First-principles data

nickel palladium telluride NiPdTe3 (space group Cmc21, No. 36)
functional: r²SCAN
nickel electric field gradient (Vzz): -1.14 ×10²¹ V/m²
η of the EFG at Ni: 0.83
unsigned quadrupole coupling constant (QCC) of Ni: 4.46 MHz
frequency of the uppermost Ni NQR line: 2.47 MHz
palladium electric field gradient (Vzz): -3.03 ×10²¹ V/m²
η of the EFG at Pd: 0.72

rubidium protactinium uranium selenide Rb2Pa2USe6 (space group C2/m, No. 12)
functional: HSE06
calculated Eg: 0.00 eV

Ta-Nb-Sn compound TaNb14Sn (space group P4/mmm, No. 123)
functional: r²SCAN
Ta 5d PDOS per atom integrated over occupied states: 3.9
band center ε_5d − EF of occupied Ta states: -1.76 eV
Nb 4d PDOS per atom integrated over occupied states: 4.2
band center ε_4d − EF of occupied Nb states: -1.73 eV
Sn 5s PDOS per atom integrated over occupied states: 1.2
band center ε_5s − EF of occupied Sn states: -8.53 eV

In4Ga2Te3Se3 (space group Cm, No. 8), 2D slab, thickness 1 layer
functional: HSE06+D3
energy of cleavage: 0.18 J/m2

yttrium tantalum carbide YTa4C4 (space group I4/m, No. 87)
functional: r²SCAN
bare intraband plasma frequency ħω_p: 4.25 eV
smallest principal Drude plasma energy ħω_p: 3.33 eV
lowest plasmon energy ħω_pl: 20.38 eV
solar absorptance αs (opaque): 43 %
daylight transmittance of a 10 nm film: 24 %
spectral width of the hyperbolic regime: 0.00 eV

nickel manganese titanium oxide NiMnTi2O6 (space group R3, No. 146), 300 K
functional: r2SCAN+U
median mean free path Λ of thermal energy carriers: 58 nm
median speed of heat-carrying phonons: 4.0 km/s
median phonon scattering time for heat-carrying modes: 11 ps

Bi3SbTe6 (space group R3m)
functional: HSE06
calculated minimum vertical gap between the valence and conduction bands: 1.02 eV
calculated fundamental gap including spin–orbit effects: 0.10 eV
ρ: 7.03 g/cm^3
E_hull (compound itself excluded from the hull): 2 meV atom⁻¹

yttrium copper silicide Y3Cu4Si4 (space group Immm, No. 71)
functional: r²SCAN
E_form: -0.68 eV/atom

Ba-Sr-Ca compound BaSr3Ca8 (space group Cm, No. 8)
functional: r²SCAN
atomization energy per atom: 1.98 eV/atom
ρ: 2.08 g/cm^3

barium calcium tungstate (Ba2CaWO6) (space group I4/m, No. 87), Li_Ca defect, under the most favorable growth conditions for the defect
functional: r2SCAN with HSE06 band edges
ΔHf (EF = E_VBM + Eg/2): -0.30 eV

Rb2CrCl4F2 (space group Fmmm, No. 69)
functional: r2SCAN+U+rVV10 shifted to the HSE06 gap
refractive index na at 589 nm: 1.74
b-axis refractive index at 589 nm: 1.96
real part of the refractive index for E ∥ c at 589 nm: 1.81

barium rhodium oxide Ba5Rh2O9 (space group P321, No. 150)
functional: r²SCAN
average phonon wavenumber: 255 1/cm
TD derived from the average phonon frequency: 489 K
largest phonon band gap: 30 1/cm
E_ZPE: 47.4 meV atom⁻¹
cv at 298 K: 0.330 J/g·K